Calculated properties

DFT-HSE06 gives a defect pair of a fluorine interstitial defect and nitrogen replacing oxygen in baddeleyite-type hafnium(IV) oxide (remark: N_O–F_i(+4) can rearrange into a lower defect; the host may rearrange around N_O–F_i(+4); N_O–F_i can rearrange into a lower defect; the host may rearrange around N_O(+6); N_O(+6) may not be converged; F_i(+1) can rearrange into a lower defect; F_i can rearrange into a lower defect) a binding energy (positive if they attract) (Fermi level at the host's own trapped hole's level) of 1.10 eV.
PBE0 predicts that a defect pair of a copper interstitial defect and zirconium replacing silicon in α-quartz silicon(IV) oxide in P3221 has a binding energy (positive if they attract) (Zr_Si(0) + Cu_i(+2) → Zr_Si–Cu_i(+2)) of 0.47 eV and a binding energy (positive if they attract) (Zr_Si(0) + Cu_i(+1) → Zr_Si–Cu_i(+1)) of 0.37 eV.
DFT-HSE06 predicts that Al on Zr's site next to Mg on Hf's site in HfZrO4 in Pc (an ordered alloy) (remark: the host may rearrange around Al_Zr–Mg_Hf(-1); Al_Zr–Mg_Hf can rearrange into a lower defect) has a binding energy (positive if they attract) (Al_Zr(0) + Mg_Hf(-1) → Al_Zr–Mg_Hf(-1)) of 0.90 eV.
DFT-HSE06 predicts that Al on C's site next to interstitial C in C in Fd-3m (remark: Al_C–C_i(+3) has rearranged away from the named sites; Al_C–C_i(+3) may not be converged) has a binding energy (positive if they attract) (Al_C(+1) + C_i(+1) + h⁺ → Al_C–C_i(+3)) of 4.91 eV.
DFT-r2SCAN predicts that a defect pair of a missing nitrogen atom and oxygen replacing nitrogen in β-trisilicon tetranitride (remark: O_N–v_N(-2) has rearranged away from the named sites; the host may rearrange around O_N(-1)) has a binding energy (positive if they attract) (O_N(-1) + v_N(-1) → O_N–v_N(-2)) of 1.13 eV.
DFT-HSE06 gives F on C's site next to interstitial O in 4H-SiC in P63mc a binding energy (positive if they attract) (F_C(+1) + O_i(0) → F_C–O_i(+1)) of 5.16 eV and a binding energy (positive if they attract) (F_C(0) + O_i(0) → F_C–O_i(0)) of 5.18 eV.
DFT-HSE06 gives Mg on In's site next to Mo on In's site in bixbyite In2O3 in Ia-3 a binding energy (positive if they attract) (Mg_In(-1) + Mo_In(+3) → Mg_In–Mo_In(+2)) of 1.22 eV and a binding energy (positive if they attract) (Mg_In(-1) + Mo_In(+2) → Mg_In–Mo_In(+1)) of 0.86 eV.
DFT-HSE06 gives a defect pair of a missing gallium atom and aluminum replacing gallium in indium gallium zinc oxide in P2/m (alloy with ordered site occupancy) (remark: the host may rearrange around Al_Ga–v_Ga(0); Al_Ga–v_Ga can rearrange into a lower defect; the host may rearrange around v_Ga(0); v_Ga can rearrange into a lower defect) a binding energy (positive if they attract) (Al_Ga(0) + v_Ga(0) → Al_Ga–v_Ga(0)) of 0.04 eV.
DFT-HSE06 predicts that a defect pair of a chromium interstitial defect and gallium on a lattice site in elemental silicon-I has a binding energy (positive if they attract) (Ga_Si(-1) + Cr_i(+1) + h⁺ → Ga_Si–Cr_i(+1)) of 0.86 eV and a binding energy (positive if they attract) (Ga_Si(-1) + Cr_i(+1) → Ga_Si–Cr_i(0)) of 0.60 eV.
DFT-r2SCAN predicts that a defect pair of a fluorine interstitial defect and boron replacing germanium in zinc-blende SiGe (alloy with ordered site occupancy) (remark: B_Ge–F_i(0) can rearrange into a lower defect; B_Ge–F_i can rearrange into a lower defect; F_i(+1) can rearrange into a lower defect; F_i can rearrange into a lower defect) has a binding energy (positive if they attract) (B_Ge(-1) + F_i(+1) → B_Ge–F_i(0)) of 0.65 eV.
DFT-HSE06 predicts that a defect pair of a hydrogen interstitial defect and fluorine replacing oxygen in alpha-quartz germanium(IV) oxide in P3121 has a binding energy (positive if they attract) (between neutral defects) of 2.57 eV.
DFT-r2SCAN predicts that Be on Ga's site next to Li on Ga's site in β-Ga2O3 in C2/m has a binding energy (positive if they attract) (Be_Ga(0) + Li_Ga(0) → Be_Ga–Li_Ga(0)) of 0.42 eV, a binding energy (positive if they attract) (Be_Ga(-1) + Li_Ga(0) → Be_Ga–Li_Ga(-1)) of 0.24 eV, a binding energy (positive if they attract) (Be_Ga(-1) + Li_Ga(-1) → Be_Ga–Li_Ga(-2)) of -0.03 eV and a binding energy (positive if they attract) (Be_Ga(-1) + Li_Ga(-2) → Be_Ga–Li_Ga(-3)) of -0.71 eV.
DFT-r2SCAN predicts that a defect pair of a fluorine interstitial defect and a missing gallium atom in wurtzite gallium mononitride (remark: v_Ga–F_i can rearrange into a lower defect; F_i can rearrange into a lower defect) has a binding energy (positive if they attract) (v_Ga(0) + F_i(+1) → v_Ga–F_i(+1)) of 3.06 eV, a binding energy (positive if they attract) (v_Ga(0) + F_i(-1) → v_Ga–F_i(-1)) of 1.69 eV and a binding energy (positive if they attract) (v_Ga(-1) + F_i(-1) → v_Ga–F_i(-2)) of 1.12 eV.
DFT-HSE06 predicts that a defect pair of gallium on a lattice site and boron on a lattice site in diamond-cubic germanium in Fd-3m has a binding energy (positive if they attract) (B_Ge(-1) + Ga_Ge(-1) → B_Ge–Ga_Ge(-2)) of -0.30 eV.
DFT-r2SCAN gives a defect pair of yttrium replacing hafnium and silicon on the hafnium site in hafnium(IV) silicate in I41/amd a binding energy (positive if they attract) (Si_Hf(+1) + Y_Hf(-1) → Si_Hf–Y_Hf(0)) of 0.42 eV, a binding energy (positive if they attract) (Si_Hf(0) + Y_Hf(-1) → Si_Hf–Y_Hf(-1)) of 0.10 eV, a binding energy (positive if they attract) (Si_Hf(-1) + Y_Hf(-1) → Si_Hf–Y_Hf(-2)) of 0.07 eV and a binding energy (positive if they attract) (Si_Hf(-2) + Y_Hf(-1) → Si_Hf–Y_Hf(-3)) of -0.35 eV.
PBE0 gives a defect pair of yttrium replacing zirconium and tantalum replacing zirconium in monoclinic zirconium(IV) oxide a binding energy (positive if they attract) (Ta_Zr(+1) + Y_Zr(0) → Ta_Zr–Y_Zr(+1)) of 0.11 eV, a binding energy (positive if they attract) (Ta_Zr(+1) + Y_Zr(-1) → Ta_Zr–Y_Zr(0)) of 0.26 eV and a binding energy (positive if they attract) (Ta_Zr(0) + Y_Zr(-1) → Ta_Zr–Y_Zr(-1)) of 0.08 eV.
DFT-r2SCAN gives a defect pair of a missing aluminum atom and zinc replacing aluminum in wurtzite aluminium nitride (remark: Zn_Al–v_Al(+1) can rearrange into a lower defect; Zn_Al–v_Al can rearrange into a lower defect; v_Al can rearrange into a lower defect) a binding energy (positive if they attract) (Zn_Al(0) + v_Al(+1) → Zn_Al–v_Al(+1)) of 0.13 eV.
DFT-r2SCAN predicts that a defect pair of a missing oxygen atom and fluorine replacing oxygen in romarchite (tin(II) oxide) has a binding energy (positive if they attract) (F_O(+1) + v_O(+2) → F_O–v_O(+3)) of -0.22 eV and a binding energy (positive if they attract) (F_O(+1) + v_O(0) → F_O–v_O(+1)) of -0.01 eV.
DFT-HSE06 predicts that a defect pair of silicon replacing arsenic and beryllium replacing gallium in zinc-blende gallium monoarsenide in F-43m has a binding energy (positive if they attract) (Fermi level at the valence band's top) of -0.07 eV, a binding energy (positive if they attract) (Fermi level at mid-gap) of -0.58 eV, a binding energy (positive if they attract) (Fermi level at the conduction band's bottom) of -0.58 eV and a binding energy (positive if they attract) (between neutral defects) of -0.07 eV.
DFT-HSE06 predicts that a defect pair of lanthanum replacing aluminum and calcium replacing aluminum in corundum (aluminum(III) oxide) has a binding energy (positive if they attract) (Ca_Al(+1) + La_Al(+1) → Ca_Al–La_Al(+2)) of 0.42 eV, a binding energy (positive if they attract) (Ca_Al(0) + La_Al(0) → Ca_Al–La_Al(0)) of 0.73 eV and a binding energy (positive if they attract) (Ca_Al(-1) + La_Al(0) → Ca_Al–La_Al(-1)) of 0.19 eV.
DFT-r2SCAN gives a defect pair of nitrogen replacing oxygen and magnesium replacing titanium in anatase (titanium(IV) oxide) (remark: Mg_Ti–N_O(+5) has rearranged away from the named sites; Mg_Ti–N_O(+5) may not be converged; the host may rearrange around N_O(+7); N_O(+7) may not be converged) a binding energy (positive if they attract) (Mg_Ti(-2) + N_O(+7) → Mg_Ti–N_O(+5)) of 2.65 eV.
DFT-HSE06 gives a defect pair of silicon replacing zinc and gallium replacing zinc in wurtzite zinc monoxide a binding energy (positive if they attract) (Fermi level at the valence band's top) of -1.10 eV, a binding energy (positive if they attract) (Fermi level at mid-gap) of -1.10 eV, a binding energy (positive if they attract) (Fermi level at the conduction band's bottom) of -1.10 eV and a binding energy (positive if they attract) (between neutral defects) of -1.10 eV.
DFT-r2SCAN gives Si on Sc's site next to a vacancy of Sc in cubic Sc2O3 in Ia-3 (remark: the host may rearrange around Si_Sc–v_Sc(+3); the host may rearrange around v_Sc(+2); a lower state of v_Sc(+2) may be missing) a binding energy (positive if they attract) (Si_Sc(+1) + v_Sc(+2) → Si_Sc–v_Sc(+3)) of 0.83 eV.
DFT-HSE06 gives a defect pair of magnesium replacing boron and boron on the nitrogen site in hexagonal boron nitride (remark: B_N–Mg_B(+3) may not be converged; B_N(+1) may not be converged) a binding energy (positive if they attract) (B_N(+1) + Mg_B(+1) + h⁺ → B_N–Mg_B(+3)) of 7.87 eV.